PBEsol predicts that Pb2Sn4TeSe5 [C2] (remark: doubtful: it relaxed to a cell whose proportions differ from the given one's by over 8%) has a unit-cell volume of 665.7 Å³ and a number of atoms in the cell of 24.

r2SCAN predicts that Li2NaF3 [I4/mmm, No. 139] has a volume of the conventional unit cell of 125.1 Å³ and a number of atoms in the cell of 12.

PET-OMAD-S (machine-learned potential) gives Pt2IrMo3 [P2/m, No. 10] a cell volume (12 atoms) of 177.1 Å³ and a volume per atom of 14.75 Å³.

r2SCAN+U predicts that VBeSi2O6 [C2/c, No. 15] has a unit cell volume of 418.8 Å³ and a number of formula units Z of 4.